{"compound": "K2SrPuF8", "space_group": "I-4m2", "method": "r²SCAN+U", "electrons per atom (filled shells, F 2p)": 5.6, "band centre from the valence band top (filled shells, F 2p) [eV]": -2.35}